DFT results

Within r2SCAN meta-GGA, La3AlPo6 (Cmc21) is found to have a total magnetization of 0.00 μB per formula unit. Within r2SCAN meta-GGA, KFeAs2 (P21/m) is found to have a total magnetic moment of 0.00 μB per formula unit.